1. brownmillerite Ca2Fe2O5: r²SCAN ΔHf -2.42 eV per atom [expt.: formation enthalpy = -2130.1 kJ/mol (298 K)]
2. Ca2AsI(0001) covered by CaP(10-10): r2SCAN+rVV10 work per unit area to separate the interface into two free surfaces 0.754 J/m^2, minimum atom–atom distance between film and substrate 2.91 Å, dipole potential step across the interface -1.54 eV